r²SCAN predicts that Ca1 Ge2 Mn1 Rh1 in I-4m2 (remark: metallic, and in good metals electrons carry most of the heat) has a Pugh's ductility index (B/G) of 1.91, a P-wave velocity V_P of 5.04 km s⁻¹, a v_t of 2.80 km s⁻¹, an average sound velocity of 3.12 km s⁻¹, a characteristic Debye temperature Θ of 354 K and a minimal lattice thermal conductivity (k_min) of 0.86 W/(m K).
r²SCAN gives tetragonal Fe3B in I-4 (remark: metallic, and in good metals electrons carry most of the heat) a Pugh's ductility index (B/G) of 2.00, a P-wave velocity V_P of 6.51 km s⁻¹, a v_t of 3.56 km s⁻¹, an average sound velocity of 3.97 km s⁻¹, a characteristic Debye temperature Θ of 551 K and a minimal lattice thermal conductivity (k_min) of 1.6 W/(m K).
r2SCAN+U gives AgFe3(SO4)2(OH)6 in R-3m a Pugh's ductility index (B/G) of 1.64, a P-wave velocity V_P of 5.66 km s⁻¹, a v_t of 3.28 km s⁻¹, an average sound velocity of 3.64 km s⁻¹, a characteristic Debye temperature Θ of 504 K and a minimal lattice thermal conductivity (k_min) of 1.5 W/(m K).
r2SCAN+rVV10 gives Ni1 P2 Se6 in C2 a Pugh's ductility index (B/G) of 1.88, a P-wave velocity V_P of 3.06 km s⁻¹, a v_t of 1.71 km s⁻¹, an average sound velocity of 1.90 km s⁻¹, a characteristic Debye temperature Θ of 198 K and a minimal lattice thermal conductivity (k_min) of 0.44 W/(m K).
r²SCAN predicts that Mg3Rh4Bi in R-3m (remark: metallic, and in good metals electrons carry most of the heat) has a Pugh's ductility index (B/G) of 1.88, a P-wave velocity V_P of 5.07 km s⁻¹, a v_t of 2.83 km s⁻¹, an average sound velocity of 3.15 km s⁻¹, a characteristic Debye temperature Θ of 374 K and a minimal lattice thermal conductivity (k_min) of 0.95 W/(m K).
r2SCAN+rVV10 gives NH4CH2NS2 in Pca21 a Pugh's ductility index (B/G) of 1.96, a P-wave velocity V_P of 4.18 km s⁻¹, a v_t of 2.30 km s⁻¹, an average sound velocity of 2.57 km s⁻¹, a characteristic Debye temperature Θ of 346 K and a minimal lattice thermal conductivity (k_min) of 1.0 W/(m K).
r2SCAN+rVV10 gives As1 O1 Pt1 Sr4 in I4mm (remark: metallic, and in good metals electrons carry most of the heat) a Pugh's ductility index (B/G) of 1.90, a P-wave velocity V_P of 3.98 km s⁻¹, a v_t of 2.22 km s⁻¹, an average sound velocity of 2.47 km s⁻¹, a characteristic Debye temperature Θ of 246 K and a minimal lattice thermal conductivity (k_min) of 0.53 W/(m K).
r²SCAN gives AgAu2O4 in I41/a a Pugh's ductility index (B/G) of 2.50, a P-wave velocity V_P of 4.02 km s⁻¹, a v_t of 2.05 km s⁻¹, an average sound velocity of 2.30 km s⁻¹, a characteristic Debye temperature Θ of 292 K and a minimal lattice thermal conductivity (k_min) of 0.82 W/(m K).
r2SCAN+U predicts that Mn4CrO8 in C2/m has a Pugh's ductility index (B/G) of 1.73, a P-wave velocity V_P of 6.37 km s⁻¹, a v_t of 3.64 km s⁻¹, an average sound velocity of 4.04 km s⁻¹, a characteristic Debye temperature Θ of 534 K and a minimal lattice thermal conductivity (k_min) of 1.5 W/(m K).
r²SCAN predicts that Ga2 Ni2 Sr1 in Fddd (remark: metallic, and in good metals electrons carry most of the heat) has a Pugh's ductility index (B/G) of 5.62, a P-wave velocity V_P of 3.88 km s⁻¹, a v_t of 1.47 km s⁻¹, an average sound velocity of 1.67 km s⁻¹, a characteristic Debye temperature Θ of 187 K and a minimal lattice thermal conductivity (k_min) of 0.54 W/(m K).
r²SCAN gives WCrRh6 in P4/mmm (remark: metallic, and in good metals electrons carry most of the heat) a Pugh's ductility index (B/G) of 1.64, a P-wave velocity V_P of 6.18 km s⁻¹, a v_t of 3.58 km s⁻¹, an average sound velocity of 3.98 km s⁻¹, a characteristic Debye temperature Θ of 493 K and a minimal lattice thermal conductivity (k_min) of 1.3 W/(m K).
r²SCAN gives BaZnZr2N4 in Cmcm a Pugh's ductility index (B/G) of 1.96, a P-wave velocity V_P of 6.44 km s⁻¹, a v_t of 3.55 km s⁻¹, an average sound velocity of 3.96 km s⁻¹, a characteristic Debye temperature Θ of 490 K and a minimal lattice thermal conductivity (k_min) of 1.3 W/(m K).
r²SCAN gives La2TiIr4Ga3 in P-4m2 (remark: metallic, and in good metals electrons carry most of the heat) a Pugh's ductility index (B/G) of 3.68, a P-wave velocity V_P of 4.12 km s⁻¹, a v_t of 1.84 km s⁻¹, an average sound velocity of 2.08 km s⁻¹, a characteristic Debye temperature Θ of 231 K and a minimal lattice thermal conductivity (k_min) of 0.61 W/(m K).
r²SCAN predicts that La2 Ni1 Pt4 Si3 in P-4m2 (remark: metallic, and in good metals electrons carry most of the heat) has a Pugh's ductility index (B/G) of 4.14, a P-wave velocity V_P of 4.28 km s⁻¹, a v_t of 1.83 km s⁻¹, an average sound velocity of 2.07 km s⁻¹, a characteristic Debye temperature Θ of 234 K and a minimal lattice thermal conductivity (k_min) of 0.64 W/(m K).
r²SCAN gives Hf5Mn4Rh in P4/mmm (remark: metallic, and in good metals electrons carry most of the heat) a Pugh's ductility index (B/G) of 1.87, a P-wave velocity V_P of 4.29 km s⁻¹, a v_t of 2.39 km s⁻¹, an average sound velocity of 2.67 km s⁻¹, a characteristic Debye temperature Θ of 312 K and a minimal lattice thermal conductivity (k_min) of 0.78 W/(m K).
r²SCAN gives Al1 C2 Hf1 Nb2 in P63/mmc (remark: metallic, and in good metals electrons carry most of the heat) a Pugh's ductility index (B/G) of 1.41, a P-wave velocity V_P of 6.86 km s⁻¹, a v_t of 4.14 km s⁻¹, an average sound velocity of 4.57 km s⁻¹, a characteristic Debye temperature Θ of 567 K and a minimal lattice thermal conductivity (k_min) of 1.5 W/(m K).
r²SCAN gives Sr2ZrPd3Sb4 in P-4m2 (remark: metallic, and in good metals electrons carry most of the heat) a Pugh's ductility index (B/G) of 3.25, a P-wave velocity V_P of 3.91 km s⁻¹, a v_t of 1.83 km s⁻¹, an average sound velocity of 2.06 km s⁻¹, a characteristic Debye temperature Θ of 210 K and a minimal lattice thermal conductivity (k_min) of 0.50 W/(m K).
r²SCAN predicts that Ba2 Hf1 O6 Pt1 in Fm-3m has a Pugh's ductility index (B/G) of 1.74, a P-wave velocity V_P of 5.91 km s⁻¹, a v_t of 3.37 km s⁻¹, an average sound velocity of 3.75 km s⁻¹, a characteristic Debye temperature Θ of 466 K and a minimal lattice thermal conductivity (k_min) of 1.2 W/(m K).
r²SCAN predicts that C1 S5 Zr4 in C2/m (remark: metallic, and in good metals electrons carry most of the heat) has a Pugh's ductility index (B/G) of 1.43, a P-wave velocity V_P of 5.86 km s⁻¹, a v_t of 3.53 km s⁻¹, an average sound velocity of 3.90 km s⁻¹, a characteristic Debye temperature Θ of 431 K and a minimal lattice thermal conductivity (k_min) of 0.99 W/(m K).
r2SCAN+rVV10 predicts that O3 V1 in C2/m has a Pugh's ductility index (B/G) of 1.89, a P-wave velocity V_P of 4.68 km s⁻¹, a v_t of 2.60 km s⁻¹, an average sound velocity of 2.90 km s⁻¹, a characteristic Debye temperature Θ of 362 K and a minimal lattice thermal conductivity (k_min) of 0.96 W/(m K).
r²SCAN gives Ga1 Ge3 Ir4 Y2 in P-4m2 (remark: metallic, and in good metals electrons carry most of the heat) a Pugh's ductility index (B/G) of 3.98, a P-wave velocity V_P of 4.47 km s⁻¹, a v_t of 1.94 km s⁻¹, an average sound velocity of 2.19 km s⁻¹, a characteristic Debye temperature Θ of 250 K and a minimal lattice thermal conductivity (k_min) of 0.68 W/(m K).
r²SCAN predicts that Ag1 Hf1 Pd1 Zr1 in P4mm (remark: metallic, and in good metals electrons carry most of the heat) has a Pugh's ductility index (B/G) of 2.27, a P-wave velocity V_P of 4.42 km s⁻¹, a v_t of 2.33 km s⁻¹, an average sound velocity of 2.61 km s⁻¹, a characteristic Debye temperature Θ of 291 K and a minimal lattice thermal conductivity (k_min) of 0.71 W/(m K).
r²SCAN predicts that Mg1 V1 Zn6 in P4/mmm (remark: metallic, and in good metals electrons carry most of the heat) has a Pugh's ductility index (B/G) of 1.97, a P-wave velocity V_P of 4.70 km s⁻¹, a v_t of 2.59 km s⁻¹, an average sound velocity of 2.88 km s⁻¹, a characteristic Debye temperature Θ of 349 K and a minimal lattice thermal conductivity (k_min) of 0.91 W/(m K).
r²SCAN predicts that Cr1 Cu1 Ga2 Pt4 in P4/mmm (remark: metallic, and in good metals electrons carry most of the heat) has a Pugh's ductility index (B/G) of 2.99, a P-wave velocity V_P of 4.44 km s⁻¹, a v_t of 2.13 km s⁻¹, an average sound velocity of 2.40 km s⁻¹, a characteristic Debye temperature Θ of 294 K and a minimal lattice thermal conductivity (k_min) of 0.82 W/(m K).
r²SCAN gives La3 O10 Re2 in C2/m a Pugh's ductility index (B/G) of 2.32, a P-wave velocity V_P of 5.15 km s⁻¹, a v_t of 2.70 km s⁻¹, an average sound velocity of 3.02 km s⁻¹, a characteristic Debye temperature Θ of 379 K and a minimal lattice thermal conductivity (k_min) of 1.0 W/(m K).
r²SCAN predicts that Ir1 Se2 Ti6 in P-62m (remark: metallic, and in good metals electrons carry most of the heat) has a Pugh's ductility index (B/G) of 2.05, a P-wave velocity V_P of 5.80 km s⁻¹, a v_t of 3.15 km s⁻¹, an average sound velocity of 3.52 km s⁻¹, a characteristic Debye temperature Θ of 414 K and a minimal lattice thermal conductivity (k_min) of 1.1 W/(m K).
r²SCAN gives Ca1 O4 S1 in I41/amd a Pugh's ductility index (B/G) of 2.34, a P-wave velocity V_P of 6.47 km s⁻¹, a v_t of 3.38 km s⁻¹, an average sound velocity of 3.78 km s⁻¹, a characteristic Debye temperature Θ of 487 K and a minimal lattice thermal conductivity (k_min) of 1.4 W/(m K). As measured, Ca1 O4 S1 (anhydrite, Cmcm) has a longitudinal speed of sound of 5.64 km/s (isotropic polycrystalline average) and a transverse speed of sound of 3.13 km/s.
r²SCAN gives Sr2MgPd3As4 in P-4m2 (remark: metallic, and in good metals electrons carry most of the heat) a Pugh's ductility index (B/G) of 2.61, a P-wave velocity V_P of 4.36 km s⁻¹, a v_t of 2.19 km s⁻¹, an average sound velocity of 2.46 km s⁻¹, a characteristic Debye temperature Θ of 267 K and a minimal lattice thermal conductivity (k_min) of 0.65 W/(m K).
r²SCAN predicts that Mo4 V5 Zn1 in P4/mmm (remark: metallic, and in good metals electrons carry most of the heat) has a Pugh's ductility index (B/G) of 3.03, a P-wave velocity V_P of 5.89 km s⁻¹, a v_t of 2.82 km s⁻¹, an average sound velocity of 3.17 km s⁻¹, a characteristic Debye temperature Θ of 390 K and a minimal lattice thermal conductivity (k_min) of 1.1 W/(m K).
r²SCAN gives Pd1 Rh1 Sc1 Zr1 in F-43m (remark: metallic, and in good metals electrons carry most of the heat) a Pugh's ductility index (B/G) of 4.15, a P-wave velocity V_P of 4.91 km s⁻¹, a v_t of 2.10 km s⁻¹, an average sound velocity of 2.37 km s⁻¹, a characteristic Debye temperature Θ of 271 K and a minimal lattice thermal conductivity (k_min) of 0.75 W/(m K).
r2SCAN+rVV10 gives Ba1 Li1 P1 in P-6m2 a Pugh's ductility index (B/G) of 1.52, a P-wave velocity V_P of 4.49 km s⁻¹, a v_t of 2.65 km s⁻¹, an average sound velocity of 2.94 km s⁻¹, a characteristic Debye temperature Θ of 299 K and a minimal lattice thermal conductivity (k_min) of 0.64 W/(m K).
r²SCAN gives VNi4Al5 in P4/mmm (remark: metallic, and in good metals electrons carry most of the heat) a Pugh's ductility index (B/G) of 1.77, a P-wave velocity V_P of 6.91 km s⁻¹, a v_t of 3.92 km s⁻¹, an average sound velocity of 4.36 km s⁻¹, a characteristic Debye temperature Θ of 562 K and a minimal lattice thermal conductivity (k_min) of 1.5 W/(m K).